compound & space group & functional & result \\
\hline
Ga₂AlCrS₆ & C2/c & r2SCAN & mean on-site interatomic force constant (IFC) for Ga 181 N/m; mean on-site interatomic force constant (IFC) for Al 132 N/m; mean on-site interatomic force constant (IFC) for Cr 188 N/m; mean on-site interatomic force constant (IFC) for S 156 N/m \\
Y₂MnO₄(AsO₄) & I4̄m2 & r2SCAN+U & mean on-site interatomic force constant (IFC) for Y 219 N/m; mean on-site interatomic force constant (IFC) for Mn 693 N/m; mean on-site interatomic force constant (IFC) for As 800 N/m; mean on-site interatomic force constant (IFC) for O 252 N/m \\
K₃BaCu₇S₆ & C2/m & r2SCAN & mean on-site interatomic force constant (IFC) for K 37 N/m; mean on-site interatomic force constant (IFC) for Ba 61 N/m; mean on-site interatomic force constant (IFC) for Cu 87 N/m; mean on-site interatomic force constant (IFC) for S 114 N/m \\
Ba(SCN)Cl & P2₁/m & r2SCAN & mean on-site interatomic force constant (IFC) for Ba 68 N/m; mean on-site interatomic force constant (IFC) for C 757 N/m; mean on-site interatomic force constant (IFC) for N 585 N/m; mean on-site interatomic force constant (IFC) for S 221 N/m; mean on-site interatomic force constant (IFC) for Cl 43 N/m \\
Ba₂La₂O₅ & Pnma & r2SCAN & mean on-site interatomic force constant (IFC) for Ba 92 N/m; mean on-site interatomic force constant (IFC) for La 198 N/m; mean on-site interatomic force constant (IFC) for O 94 N/m \\
Th₂N₂Se & P3̄m1 & r2SCAN & mean on-site interatomic force constant (IFC) for Th 250 N/m; mean on-site interatomic force constant (IFC) for N 164 N/m; mean on-site interatomic force constant (IFC) for Se 91 N/m \\
BiAl2Se4 & P4/nnc & r2SCAN+rVV10 & mean on-site interatomic force constant (IFC) for Bi 87 N/m; mean on-site interatomic force constant (IFC) for Al 172 N/m; mean on-site interatomic force constant (IFC) for Se 125 N/m \\
MgCN2 & P63/mmc & r2SCAN & mean on-site interatomic force constant (IFC) for Mg 134 N/m; mean on-site interatomic force constant (IFC) for C 916 N/m; mean on-site interatomic force constant (IFC) for N 526 N/m \\
Ca₂PbO₄ & Pbam & r2SCAN & mean on-site interatomic force constant (IFC) for Ca 137 N/m; mean on-site interatomic force constant (IFC) for Pb 335 N/m; mean on-site interatomic force constant (IFC) for O 143 N/m \\
HfFe₄Al₈ & I4/mmm & r2SCAN & mean on-site interatomic force constant (IFC) for Hf 121 N/m; mean on-site interatomic force constant (IFC) for Fe 191 N/m; mean on-site interatomic force constant (IFC) for Al 146 N/m \\
Mn7SiO12 & I41/acd & r2SCAN+U & mean on-site interatomic force constant (IFC) for Mn 269 N/m; mean on-site interatomic force constant (IFC) for Si 740 N/m; mean on-site interatomic force constant (IFC) for O 227 N/m \\
Cs₃Rh₂F₉ & P6₃/mmc & r2SCAN & mean on-site interatomic force constant (IFC) for Cs 30 N/m; mean on-site interatomic force constant (IFC) for Rh 592 N/m; mean on-site interatomic force constant (IFC) for F 126 N/m \\
ordered Ba₀.₅Sr₁.₅Ge & Pmc2₁ & r2SCAN & mean on-site interatomic force constant (IFC) for Ba 45 N/m; mean on-site interatomic force constant (IFC) for Sr 55 N/m; mean on-site interatomic force constant (IFC) for Ge 55 N/m \\
MgZn₂WO₆ & R3 & r2SCAN & mean on-site interatomic force constant (IFC) for Mg 153 N/m; mean on-site interatomic force constant (IFC) for Zn 159 N/m; mean on-site interatomic force constant (IFC) for W 624 N/m; mean on-site interatomic force constant (IFC) for O 228 N/m \\
AgAlSiSe₄ & I4̄ & r2SCAN+rVV10 & mean on-site interatomic force constant (IFC) for Ag 52 N/m; mean on-site interatomic force constant (IFC) for Al 166 N/m; mean on-site interatomic force constant (IFC) for Si 243 N/m; mean on-site interatomic force constant (IFC) for Se 142 N/m \\
BaIn(BF₄)F₂ & P1 & r2SCAN+rVV10 & mean on-site interatomic force constant (IFC) for Ba 101 N/m; mean on-site interatomic force constant (IFC) for In 67 N/m; mean on-site interatomic force constant (IFC) for B 589 N/m; mean on-site interatomic force constant (IFC) for F 166 N/m \\
cotunnite-type ThS₂ & - & r2SCAN & mean on-site interatomic force constant (IFC) for Th 154 N/m; mean on-site interatomic force constant (IFC) for S 110 N/m \\
Ca₆MoO₈ & I4/mmm & r2SCAN+U & mean on-site interatomic force constant (IFC) for Ca 149 N/m; mean on-site interatomic force constant (IFC) for Mo 411 N/m; mean on-site interatomic force constant (IFC) for O 148 N/m \\
MnPt₃O₆ & Cmmm & r2SCAN+U & mean on-site interatomic force constant (IFC) for Mn 102 N/m; mean on-site interatomic force constant (IFC) for Pt 577 N/m; mean on-site interatomic force constant (IFC) for O 275 N/m \\
Sr₂CaAs₂ & Ibam & r2SCAN+rVV10 & mean on-site interatomic force constant (IFC) for Sr 60 N/m; mean on-site interatomic force constant (IFC) for Ca 95 N/m; mean on-site interatomic force constant (IFC) for As 81 N/m \\
Dy3CuSnSe7 & P63 & r2SCAN & mean on-site interatomic force constant (IFC) for Dy 94 N/m; mean on-site interatomic force constant (IFC) for Cu 93 N/m; mean on-site interatomic force constant (IFC) for Sn 204 N/m; mean on-site interatomic force constant (IFC) for Se 111 N/m \\
BaV2O2F8 & P-1 & r2SCAN+rVV10 & mean on-site interatomic force constant (IFC) for Ba 83 N/m; mean on-site interatomic force constant (IFC) for V 754 N/m; mean on-site interatomic force constant (IFC) for O 327 N/m; mean on-site interatomic force constant (IFC) for F 149 N/m \\
ZnGa₄As₄S & R3m & r2SCAN & mean on-site interatomic force constant (IFC) for Zn 86 N/m; mean on-site interatomic force constant (IFC) for Ga 163 N/m; mean on-site interatomic force constant (IFC) for As 186 N/m; mean on-site interatomic force constant (IFC) for S 125 N/m \\
YMg2Ni9 & R-3m & r2SCAN & mean on-site interatomic force constant (IFC) for Y 117 N/m; mean on-site interatomic force constant (IFC) for Mg 81 N/m; mean on-site interatomic force constant (IFC) for Ni 147 N/m \\